DFT results

Calculations on In₂CS in I-42d, no. 122 with SevenNet-l3i5 (machine-learned potential) yield a C44 of 48.99 GPa, a polycrystalline Poisson's ratio ν (Hill average) of 0.317, a polycrystalline longitudinal sound velocity of 4.893 km/s, a vt (polycrystal) of 2.532 km/s and a Debye temperature (elastic) of 305.1 K.

Calculations on GaScBa₂Se₅ in Cmc2₁, no. 36 (absolute temperature 600 K) with r²SCAN+rVV10 yield a median heat-carrier speed in the least thermally conductive direction of 1.4 km/s and a median heat-carrier lifetime in the least thermally conductive direction of 12 ps.

With HSE06 hybrid DFT, we obtain for a S substitutional on N (site 2 of 4) in Zr₄HfCN₄ in I4mm, no. 107 (site fraction 1/20) a density of states within about 0.4 eV of the Fermi energy of 0.235 states/eV per atom.

Calculations on the (10-2) surface of Ag3SeF2 in P21/c (slab: large) with the study of adsorption in HSE06+D4 (starting from r²SCAN+rVV10's structures) yield a ΔE_ads(CO) at the HSE06-D4 level of -0.50 eV.

Calculations on sodium monoxide in Fm-3m, no. 225 with HSE06 hybrid DFT yield a calculated minimum direct energy gap of 3.50 eV and a calculated band gap in the presence of spin-orbit coupling of 3.50 eV.

With r2SCAN meta-GGA, we obtain for ZnAgSrGe₂ in I-4m2, no. 119 an ε″ (interband, 3 eV) of 15 and an ε″ (interband, 5 eV) of 6.8.

Calculations on NiYbSi₂ in Cmcm, no. 63 with r2SCAN meta-GGA yield a 44 component of the elastic stiffness tensor in Voigt notation of 82.3 GPa, a 55 component of the elastic stiffness tensor in Voigt notation of 59.1 GPa and a 66 component of the elastic stiffness tensor in Voigt notation of 67.3 GPa.

Calculations on Ga₂Cu₃Pd₄ in P-3m1, no. 164 with r2SCAN meta-GGA (remark: metallic, and in good metals electrons carry most of the heat) yield a Pugh's ductility index (B/G) of 3.21, a P-wave velocity VP of 4.84 km/s, a transverse sound velocity of 2.27 km/s, a vm of 2.55 km/s, a Debye temp. of 319 K and a minimum lattice thermal conductivity of 0.92 W m-1 K-1.